First-principles data

DFT (r2SCAN) gives Er2 O1 S2 (P2_1/c) (remark: 4f levels left out) a ΔE_hull of 16 meV per atom and a density ρ of 7.39 g/cm³.

DFT (r2SCAN) predicts that the (112) facet of PrFeGe3 (praseodymium iron germanide) (I4mm) has a γ_surf of 1.0 J/m2.

DFT (r2SCAN) predicts that Al6Ge (aluminum germanide) (R-3m) has a density ρ of 3.42 g/cm³, an energy relative to competing phases of 89 meV per atom, a cohesive energy (E_coh) of 3.54 eV per atom and a Fermi-level density of states of 0.38 per eV per atom.

DFT (r2SCAN) gives PtInSb (platinum indium antimonide) (P4/nmm) a resistivity × MFP, worst axis of 18.3 ×10⁻¹⁶ Ω m².

DFT (r2SCAN) gives BaAg5 (F-43m) a real dielectric function ε_1(633 nm) of -8.1 and an ε_2 at 633 nm of 12.

DFT (r2SCAN) gives Ge3 Ni12 Sb1 (P4/mmm) a resistivity × MFP, worst axis of 43.2 ×10⁻¹⁶ Ω m².

HSE06+SOC gives holes in Sr3LaTa3O12 (R3m) a maximum power factor divided by relaxation time at room temperature of 12 ×10¹⁰ W/(m K² s), a maximum power factor divided by relaxation time at 600 K of 26 ×10¹⁰ W/(m K² s) and a maximum power factor divided by relaxation time at 900 K of 32 ×10¹⁰ W/(m K² s).

rVV10 predicts that hexachlorobenzene (perchlorobenzene) (-0.5% biaxial strain parallel to (100)) has a CBM effective mass of 0.73 m₀.